Calculated properties

| formula | space group | functional | conventional cell volume [Å³] | number of atoms in the cell |
|---|---|---|---|---|
| orthorhombic ordered Si$_{0.5}$Ge$_{0.25}$Sn$_{0.25}$ | #42 | PBEsol | 404.2 | 16 |